Computed values

According to r²SCAN+D3(BJ), uzonite (tetraarsenic pentasulfide) (at a pressure of 2 GPa) has a longest As bond length in the first coordination shell of 2.517 angstrom and a volumetric strain of -9.353 %.